DFT results

## zircon-type CeSiO4, O interstitial
DD-RSH-CAM results
remark: further charges may be stable
trap level Et − Ev (2+/+): 1.17 eV
trap depth Ec − Et (2+/+): 4.26 eV
trap level Et − Ev (+/0): 1.81 eV
trap depth Ec − Et (+/0): 3.62 eV
trap level Et − Ev (0/2−): 4.07 eV
trap depth Ec − Et (0/2−): 1.36 eV

## Y2Cu2O2TeS (space group P4mm)
r2SCAN results
average on-site harmonic force constant for yttrium: 192 N/m
average on-site harmonic force constant for copper: 41 N/m
average on-site harmonic force constant for oxygen: 184 N/m
average on-site harmonic force constant for tellurium: 99 N/m
average on-site harmonic force constant for sulfur: 105 N/m

## Sr2TaN3 (space group C2/c), n-type carriers
HSE06 + SOC results
Seebeck coefficient S at T = 300 K and doping concentration 1e+18 cm⁻³: -642 uV/K
Seebeck coefficient S at T = 300 K and doping concentration 1e+19 cm⁻³: -444 uV/K
Seebeck coefficient S at T = 300 K and doping concentration 1e+20 cm⁻³: -252 uV/K
Seebeck coefficient S at T = 300 K and doping concentration 1e+21 cm⁻³: -82 uV/K

## triclinic In4Sn3O12(001) covered by hexagonal Cd(0001)
r2SCAN+rVV10 with HSE06 band edges results
remark: this method failed a lab check: a barrier's change between two metals on one substrate
n-type Schottky barrier: -0.49 eV
p-type Schottky barrier: 3.27 eV

## Zn2Cd2SSe3 (space group P-421m), on the lattice of Mg2Zn2SSe3
HSE06 results
⟨dNN⟩: 2.435 Å
mean bond length between the Cd site and its 4 nearest neighbours: 2.568 Å

## Ti2ZnSn (space group I-4m2)
HSE06 results
B0: 117 GPa

## HfZrTa2Si2 (space group I4mm)
r2SCAN results
remark: without LO-TO splitting
maximum zone-center phonon frequency (no LO-TO splitting): 363 cm^-1

## BaCd18Zn17Se36 (space group I-42m)
HSEsol results
cell volume per atom: 25.5 Å^3/atom

## amorphous Ni53Zr34B13
r2SCAN results
remark: a learned potential made the glass
mass density ρm: 7.574 g cm⁻³
mean coordination number: 11.5
bond length averaged over all bonds: 2.666 Å
energy of formation from the elements: -0.350 eV per atom

## ScOsO4 (space group P2_1/c)
r2SCAN results
electron effective mass along the b axis: 1.4 m0
effective mass mn* for electrons 2° away from the c axis: 1.5 m0
electron effective mass at 2° from the normal to the bc plane: 12 m0

## MnPtTeO6 (space group P-31c), T = 300 K
r2SCAN+U results
cubic anharmonic force as a percentage of the harmonic force at classical thermal displacements: 12
100 × τ_4ph⁻¹/τ_total⁻¹ for heat-carrying modes: 5
percentage contribution of tunneling to thermal conductivity: 2

## YMgCo2Ni2 (space group Imm2)
r2SCAN results
Fermi-level DOS projected onto Y 4d orbitals (per eV per Y atom): 0.30
Fermi-level DOS projected onto Co 3d orbitals (per eV per Co atom): 0.56
Fermi-level DOS projected onto Ni 3d orbitals (per eV per Ni atom): 0.27